beta-Ga2O3 in C2/m, C on O's site next to Sn on Ga's site
functional: HSE06
remark: C_O–Sn_Ga(+5) may not be converged
spin magnetic moment in the +5 charge state: 0 μB

2H-aluminum nitride, interstitial hydrogen next to interstitial hydrogen (H$_{\mathrm{i}}$–H$_{\mathrm{i}}$)
functional: HSE06
spin magnetic moment in the +2 charge state: 0 μB
spin magnetic moment in the 0 charge state: 0 μB
spin magnetic moment in the -2 charge state: 0 μB

baddeleyite-type hafnium oxide, fluorine-on-oxygen substitution next to a carbon-on-oxygen substitution (FO–CO)
functional: HSE06
spin magnetic moment in the +4 charge state: 1 μB
spin magnetic moment in the +2 charge state: 1 μB
spin magnetic moment in the -1 charge state: 0 μB

zircon-type hafnium silicate, nitrogen-on-oxygen substitution (NO)
functional: HSE06
remark: another spin is within 0.1 eV
spin magnetic moment in the +1 charge state: 0 μB

monoclinic IGZO in No. 10, tin-on-indium substitution next to a hafnium-on-indium substitution (SnIn–HfIn), long-range-ordered alloy
functional: HSE06
spin magnetic moment in the +2 charge state: 0 μB

zinc-blende GaAs in F-43m, S on As's site next to Se on As's site
functional: HSE06
spin magnetic moment in the +2 charge state: 0 μB

h-boron nitride in No. 194, vacancy on the nitrogen sublattice next to a carbon-on-boron substitution (VN–CB)
functional: HSE06
remark: C_B–v_N can rearrange into a lower defect
spin magnetic moment in the +2 charge state: 0 μB
spin magnetic moment in the +1 charge state: 1 μB
spin magnetic moment in the 0 charge state: 0 μB
spin magnetic moment in the -2 charge state: 0 μB

monoclinic zirconia, germanium-on-zirconium substitution next to an aluminum-on-zirconium substitution (GeZr–AlZr)
functional: HSE06
remark: the host may rearrange around Al_Zr–Ge_Zr(+2); another spin is within 0.1 eV
spin magnetic moment in the +2 charge state: 3 μB